First-principles data

DFT-r2SCAN run on Ni12BaP6 (space group R-3m, rhombohedral) finished: states at the Fermi level per eV per atom of its element (Ba 5d) = 0.54, states at the Fermi level per eV per atom of its element (Ni 3d) = 0.68, states at the Fermi level per eV per atom of its element (P 3p) = 0.43